Calculated properties

V2B3 (#63) by DFT (r2SCAN) -> D_calc 5.42 g/cc, energy relative to competing phases 2 meV per atom, cohesive energy 6.43 eV atom⁻¹, total DOS at the Fermi energy 0.39 per eV per atom